Computed values

HSE run on Li4MnAlO6 (space group #5) finished: calculated band gap = 0.00 eV
r²SCAN run on parawollastonite (calcium metasilicate) finished: mean electron mass = 0.51 m_e
r²SCAN+rVV10 run on AlH5C6OCl2 (space group #2) finished: quadrupole coupling size (O) = 8.06 MHz, highest NQR line (O) = 2.29 MHz
r²SCAN run on Zr2IrGa3 (space group #194) finished: volume = 16.7 Å³/atom
r²SCAN+rVV10 run on AgRh3Se8 (space group #148) finished: net moment = 0.00 μB/atom
r²SCAN+rVV10 with HSE06 band edges run on cubic SrTe(100)/monoclinic ZrO2(11-1) junction finished: valence offset (film less substrate) = 2.96 eV, conduction offset (film less substrate) = -0.0457 eV
r²SCAN run on Y6MnSi2S14 (space group #143), temperature: 300 K finished: frequency below which heat is carried (50%) = 44 cm-1, frequency below which heat is carried (90%) = 92 cm-1
r²SCAN run on gadolinium pyrogermanate (space group #1) finished: volume = 13.1 Å³/atom
GGA-PBEsol run on TiPdAl (space group #194), (0001)-plane biaxial strain: -1% finished: density of states within about 0.2 eV of the Fermi level = 0.743 states/eV per atom, energy relative to the unstrained cell = 2.952 meV/atom, mean in-plane stress, positive in tension = -2.984 GPa
r²SCAN run on SrZnF4 (space group P21/c) finished: electron mass (at 5° from c) = 0.56 m_e, electron mass (across that direction) = 0.54 m_e
r²SCAN run on Ni12Sn3Ge (space group #123), recoil-free γ-ray resonance absorption by tin-119 finished: mean isomer shift against CaSnO3 or SnO2 = 1.41 mm/s
r²SCAN with HSE06 band edges run on Zn2SeS (space group #156), sulfur self-interstitial finished: unpaired electrons (charge +1) = 1, unpaired electrons (charge 0) = 0.00, unpaired electrons (charge -2) = 0.00
r²SCAN run on Sc3GeS2 (space group #71) finished: elastic constant (C44) = 52.4 GPa, elastic constant (C55) = 89.0 GPa, elastic constant (C66) = 54.2 GPa
r²SCAN+U run on Y2FeIrO7 (space group #74) finished: energy of formation = -2.52 eV/atom
r²SCAN run on SnB12H12 (space group #15) finished: distance to the next valence band = 0.05 eV
r²SCAN run on Y3Si5 (space group #43) finished: elastic constant (C11) = 184 GPa, elastic constant (C12) = 32.2 GPa, elastic constant (C13) = 44.2 GPa, elastic constant (C22) = 183 GPa, elastic constant (C23) = 48.9 GPa, elastic constant (C33) = 170 GPa